Computed values

## LiBaMnSb2 [I-4m2]
r²SCAN results
volume of the unit cell: 273.1 Å³
number of formula units Z: 2

## trigonal ordered In0.5Ga0.5P0.25Sb0.75 [#156]
r2SCANh results
volume of the unit cell (8 atoms): 234.0 Å³

## orthorhombic KNaMnF4 [#38]
MACE-MPA-0 (machine-learned potential) results
volume of the unit cell: 229.9 Å³
number of formula units Z: 2

## cubic Cs2LiYF6 [#225]
r2SCAN+rVV10 results
volume of the unit cell (Z = 4): 664.4 Å³

## Pb4S3Se [C2/m]
HSE06 results
volume of the unit cell (16 atoms): 436.1 Å³

## orthorhombic Rb2Zn3SiP4 [#21]
r²SCAN results
volume of the unit cell (20 atoms): 450.8 Å³

## RbCuO2 [Pmmm]
r2SCAN+U results
volume of the unit cell: 62.84 Å³
number of atoms in the cell: 4

## trigonal Be3Hg3SeTe5 [#156]
SCAN+rVV10 results
volume of the unit cell: 323.4 Å³
number of formula units Z: 1
volume per atom: 26.95 Å³

## cubic CeSn3 [#221]
RPBE results
volume of the unit cell (Z = 1): 108.4 Å³
volume per atom: 27.11 Å³

## tetragonal ordered MgIn0.5Ga0.5 [#123]
r²SCAN results
volume of the unit cell: 82.44 Å³
number of atoms in the cell: 4
volume per atom: 20.61 Å³

## Fe3Co2Ni3 [P4mm]
PBEsol results
volume of the unit cell: 85.46 Å³
number of atoms in the cell: 8

## orthorhombic TiSi2C3 [#36]
PBEsol results
volume of the unit cell: 265.3 Å³
number of formula units Z: 4
volume per atom: 11.05 Å³